formula; space group; case; theory; result
NaLaSSe; No. 160; -; r2SCAN; "frequency of the lowest Γ-point optical mode (negative values denote imaginary frequencies) 106.1 1/cm; orientation-averaged phonon thermal conductivity at room temperature 2.577 W/(m K); lattice contribution to the thermal conductivity normal to the c axis at room temperature 3.312 W/(m K); lattice thermal conductivity in the c direction at room temperature 1.107 W/(m K); isotopically pure lattice thermal conductivity κ_pure at room temperature, averaged over x, y and z 2.592 W/(m K)"
B2PN; No. 122; -; GFN1-xTB (tight binding); frequency of the lowest Γ-point optical mode (negative values denote imaginary frequencies) 377.9 1/cm
In3AsS3; Cm; +4.5% uniaxial strain along [001]; r2SCAN; frequency of the lowest Γ-point optical mode (negative values denote imaginary frequencies) 34.00 1/cm
Cs4BaSr3Bi4; I-42m; -; HSE06; frequency of the lowest Γ-point optical mode (negative values denote imaginary frequencies) 23.95 1/cm
calcium cadmium germanide CaCdGe; No. 129; in the unit cell of CaMgGe; PBEsol; frequency of the lowest Γ-point optical mode (negative values denote imaginary frequencies) 83.95 1/cm
sodium cadmium sulfide Na2CdS2; No. 156; -; PBEsol; frequency of the lowest Γ-point optical mode (negative values denote imaginary frequencies) 86.03 1/cm
lanthanum lutetium oxide LaLu3O6; No. 146; -; PBEsol; "frequency of the lowest Γ-point optical mode (negative values denote imaginary frequencies) 107.5 1/cm; relative permittivity εr (electronic contribution, averaged over directions) 4.496; long-wavelength index of refraction (isotropic average) 2.120; birefringence (ne − no) -0.062"
Ag2CdSiS4; No. 31; -; PBEsol; frequency of the lowest Γ-point optical mode (negative values denote imaginary frequencies) 33.17 1/cm
SrCaPt2Ga intermetallic; No. 44; -1.5% (010) biaxial strain; r2SCAN; frequency of the lowest Γ-point optical mode (negative values denote imaginary frequencies) 87.67 1/cm
ZnN2F2; C2/m; -; rVV10; frequency of the lowest Γ-point optical mode (negative values denote imaginary frequencies) 58.07 1/cm
Nb4Co4Ga2BiSb; No. 82; -; PBEsol; frequency of the lowest Γ-point optical mode (negative values denote imaginary frequencies) 95.55 1/cm
barium gold oxide BaAuO4; No. 2; -; HSE06; frequency of the lowest Γ-point optical mode (negative values denote imaginary frequencies) 54.61 1/cm
Ru3Zn intermetallic; No. 187; -; HSE06; frequency of the lowest Γ-point optical mode (negative values denote imaginary frequencies) 97.46 1/cm
ZrGeTe; No. 129; -; PBEsol; frequency of the lowest Γ-point optical mode (negative values denote imaginary frequencies) 94.55 1/cm
copper(III) fluoride (CuF3); No. 12; under biaxial strain of -2.4% in the (001) plane, other dimensions fixed; PET-OMat-S+D3(BJ) (machine-learned potential); frequency of the lowest Γ-point optical mode (negative values denote imaginary frequencies) 153.4 1/cm
Ta4CuGa; I422; -; MACE-MPA-0 (machine-learned potential); frequency of the lowest Γ-point optical mode (negative values denote imaginary frequencies) 57.74 1/cm